Al(001) deposited on 4H-structured SiC(11−20); r²SCAN+rVV10 with HSE06 band edges; φBn: 1.49 eV; vs observed: Al on SiC: Schottky barrier for electrons = 1.3 eV (300 K, n-type; average where reported values spread)
Ir2P contact on CdTe(110); r²SCAN with HSE06 band edges (remark: this method failed its lab check); φBn: 0.34 eV; φBp: 0.90 eV
Pt3Si contact on In2AsP(001); r²SCAN with HSE06 band edges (remark: this method failed its lab check); φBn: 0.13 eV; φBp: 0.62 eV
ZrSi2 contact on AlAs(001); r²SCAN with HSE06 band edges (remark: this method failed a lab check: a barrier's change between two contacts on one III–V crystal; this method failed a lab check: a barrier's change between two nitrides or other such compounds on Si or Ge); φBn: 1.03 eV; φBp: 0.96 eV